When FeRh$_{2}$Ge (P4/mmm) is calculated with r2SCAN, the E$_{hull}$ is 75 meV per atom, the cohesive energy (E$_{coh}$) is 5.19 eV per atom, the electronic DOS g(E$_{F}$) is 0.61 per eV per atom, the bare linear specific-heat coefficient γ$_{b}$ is 5.80 mJ/(mol K²) and the D$_{calc}$ is 10.24 g/cm^3.
When BaAuO2 (P63/mmc) is calculated with r2SCAN, the E$_{hull}$ is 170 meV per atom, the cohesive energy (E$_{coh}$) is 4.30 eV per atom, the electronic DOS g(E$_{F}$) is 0.97 per eV per atom, the bare linear specific-heat coefficient γ$_{b}$ is 9.20 mJ/(mol K²), the D$_{calc}$ is 6.51 g/cm^3 and the formation enthalpy with spin-orbit coupling is -1.535 eV per atom.
We ran r2SCAN on PdSc$_{6}$As$_{2}$Se$_{3}$ (C2/m) and found that its E$_{hull}$ is 67 meV per atom, its cohesive energy (E$_{coh}$) is 5.03 eV per atom, its electronic DOS g(E$_{F}$) is 0.52 per eV per atom, its bare linear specific-heat coefficient γ$_{b}$ is 14.6 mJ/(mol K²) and its D$_{calc}$ is 5.16 g/cm^3.
When ZnAu$_{2}$Mg$_{4}$ (R$\bar{3}$m) is calculated with r2SCAN, the E$_{hull}$ is 25 meV per atom, the cohesive energy (E$_{coh}$) is 2.60 eV per atom, the electronic DOS g(E$_{F}$) is 0.28 per eV per atom, the bare linear specific-heat coefficient γ$_{b}$ is 4.69 mJ/(mol K²), the D$_{calc}$ is 6.96 g/cm^3 and the formation enthalpy with spin-orbit coupling is -0.444 eV per atom.
When Be$_{23}$Ti$_{6}$ (Fm$\bar{3}$m) is calculated with r2SCAN, the E$_{hull}$ is 7 meV per atom, the cohesive energy (E$_{coh}$) is 4.21 eV per atom, the electronic DOS g(E$_{F}$) is 0.29 per eV per atom, the bare linear specific-heat coefficient γ$_{b}$ is 20.0 mJ/(mol K²) and the D$_{calc}$ is 2.90 g/cm^3.
We ran r2SCAN on ZnCoSc (Imma) and found that its E$_{hull}$ is 47 meV per atom, its cohesive energy (E$_{coh}$) is 3.70 eV per atom, its electronic DOS g(E$_{F}$) is 0.65 per eV per atom, its bare linear specific-heat coefficient γ$_{b}$ is 4.59 mJ/(mol K²) and its D$_{calc}$ is 6.22 g/cm^3.
We ran r2SCAN on Ga$_{2}$V$_{8}$C$_{3}$N$_{3}$ (P$\bar{3}$m1) and found that its E$_{hull}$ is 59 meV per atom, its cohesive energy (E$_{coh}$) is 5.84 eV per atom, its electronic DOS g(E$_{F}$) is 0.47 per eV per atom, its bare linear specific-heat coefficient γ$_{b}$ is 17.9 mJ/(mol K²) and its D$_{calc}$ is 6.26 g/cm^3.
We ran r2SCAN on MgLa$_{2}$N$_{2}$ (I4/mmm) and found that its E$_{hull}$ is 66 meV per atom, its cohesive energy (E$_{coh}$) is 4.99 eV per atom, its electronic DOS g(E$_{F}$) is 0.34 per eV per atom, its bare linear specific-heat coefficient γ$_{b}$ is 4.00 mJ/(mol K²) and its D$_{calc}$ is 5.62 g/cm^3.
We ran r2SCAN on ordered SrPdGa$_{0.5}$Al$_{0.5}$ (Ibam) and found that its E$_{hull}$ is 72 meV per atom, its cohesive energy (E$_{coh}$) is 3.68 eV per atom, its electronic DOS g(E$_{F}$) is 0.56 per eV per atom, its bare linear specific-heat coefficient γ$_{b}$ is 3.96 mJ/(mol K²) and its D$_{calc}$ is 5.56 g/cm^3.
We ran r2SCAN on AuNi$_{5}$Te$_{8}$ (F$\bar{4}$3m) and found that its E$_{hull}$ is 21 meV per atom, its cohesive energy (E$_{coh}$) is 3.39 eV per atom, its electronic DOS g(E$_{F}$) is 0.54 per eV per atom, its bare linear specific-heat coefficient γ$_{b}$ is 17.8 mJ/(mol K²), its D$_{calc}$ is 7.84 g/cm^3 and its formation enthalpy with spin-orbit coupling is -0.182 eV per atom.
We ran r2SCAN on MgEuGe (Pnma) and found that its E$_{hull}$ is 0.0 meV per atom, its cohesive energy (E$_{coh}$) is 3.25 eV per atom, its electronic DOS g(E$_{F}$) is 0.41 per eV per atom, its bare linear specific-heat coefficient γ$_{b}$ is 2.88 mJ/(mol K²) and its D$_{calc}$ is 5.67 g/cm^3.
When TaNb2Ge6 (C222) is calculated with r2SCAN, the E$_{hull}$ is 8 meV per atom, the cohesive energy (E$_{coh}$) is 5.18 eV per atom, the electronic DOS g(E$_{F}$) is 0.45 per eV per atom, the bare linear specific-heat coefficient γ$_{b}$ is 9.45 mJ/(mol K²), the D$_{calc}$ is 9.19 g/cm^3 and the formation enthalpy with spin-orbit coupling is -0.285 eV per atom.
We ran r2SCAN on Hf$_{5}$Te$_{4}$ (I4/m) and found that its E$_{hull}$ is 27 meV per atom, its cohesive energy (E$_{coh}$) is 5.26 eV per atom, its electronic DOS g(E$_{F}$) is 0.58 per eV per atom, its bare linear specific-heat coefficient γ$_{b}$ is 12.33 mJ/(mol K²), its D$_{calc}$ is 10.69 g/cm^3 and its formation enthalpy with spin-orbit coupling is -0.714 eV per atom.
We ran r2SCAN on Ru$_{5}$Nb$_{4}$Sc (P4/mmm) and found that its E$_{hull}$ is 59 meV per atom, its cohesive energy (E$_{coh}$) is 6.49 eV per atom, its electronic DOS g(E$_{F}$) is 0.92 per eV per atom, its bare linear specific-heat coefficient γ$_{b}$ is 21.7 mJ/(mol K²) and its D$_{calc}$ is 9.63 g/cm^3.
We ran r2SCAN on PdFeHf$_{2}$ (P4/mmm) and found that its E$_{hull}$ is 44 meV per atom, its cohesive energy (E$_{coh}$) is 5.79 eV per atom, its electronic DOS g(E$_{F}$) is 0.55 per eV per atom, its bare linear specific-heat coefficient γ$_{b}$ is 5.20 mJ/(mol K²), its D$_{calc}$ is 12.69 g/cm^3 and its formation enthalpy with spin-orbit coupling is -0.422 eV per atom.
When PdIrRh$_{6}$ (P4/mmm) is calculated with r2SCAN, the E$_{hull}$ is 31 meV per atom, the cohesive energy (E$_{coh}$) is 5.46 eV per atom, the electronic DOS g(E$_{F}$) is 1.12 per eV per atom, the bare linear specific-heat coefficient γ$_{b}$ is 21.12 mJ/(mol K²), the D$_{calc}$ is 13.67 g/cm^3 and the formation enthalpy with spin-orbit coupling is 0.015 eV per atom.